Calculated properties

According to r2SCAN, Cu4Zn4Al (I4/mmm) has an energy above hull of 80 meV/atom, a cohesive energy of 2.86 eV/atom, a states at Fermi level of 0.23 per eV per atom, an unenhanced Sommerfeld coefficient of 4.86 mJ/(mol K²) and a density of 7.84 g/cm³.
At the r2SCAN level, IrDySi (Pnma) (remark: 4f levels left out) shows an energy above hull of 0.0 meV/atom, a states at Fermi level of 0.34 per eV per atom, an unenhanced Sommerfeld coefficient of 2.43 mJ/(mol K²), a density of 11.92 g/cm³ and a formation energy with spin-orbit coupling of -1.160 eV/atom.
At the r²SCAN+rVV10 level, Ag6TiCl12 (R-3) shows an energy above hull of 28 meV/atom, a cohesive energy of 3.05 eV/atom, a states at Fermi level of 0.48 per eV per atom, an unenhanced Sommerfeld coefficient of 21.7 mJ/(mol K²) and a density of 4.29 g/cm³.
According to r2SCAN, La2RhPt3Zn4 (P-4m2) has an energy above hull of 20 meV/atom, a cohesive energy of 4.45 eV/atom, a states at Fermi level of 0.48 per eV per atom, an unenhanced Sommerfeld coefficient of 11.4 mJ/(mol K²), a density of 10.67 g/cm³ and a formation energy with spin-orbit coupling of -0.812 eV/atom.
According to r2SCAN, AlZr2Sc3 (Cmmm) has an energy above hull of 53 meV/atom, a cohesive energy of 4.66 eV/atom, a states at Fermi level of 0.78 per eV per atom, an unenhanced Sommerfeld coefficient of 10.98 mJ/(mol K²) and a density of 4.26 g/cm³.
According to r2SCAN, InPtNd (P-62m) (remark: 4f levels left out) has an energy above hull of 0.0 meV/atom, a states at Fermi level of 0.82 per eV per atom, an unenhanced Sommerfeld coefficient of 5.79 mJ/(mol K²), a density of 10.91 g/cm³ and a formation energy with spin-orbit coupling of -1.075 eV/atom.
At the r2SCAN level, MnTi4S8 (C2/m) shows an energy above hull of 27 meV/atom, a cohesive energy of 4.99 eV/atom, a states at Fermi level of 0.30 per eV per atom, an unenhanced Sommerfeld coefficient of 9.2 mJ/(mol K²) and a density of 3.38 g/cm³.
According to r2SCAN, Ga9Pt2Yb3 (Immm) has an energy above hull of 27 meV/atom, a cohesive energy of 3.77 eV/atom, a states at Fermi level of 0.50 per eV per atom, an unenhanced Sommerfeld coefficient of 16.4 mJ/(mol K²), a density of 10.19 g/cm³ and a formation energy with spin-orbit coupling of -0.696 eV/atom.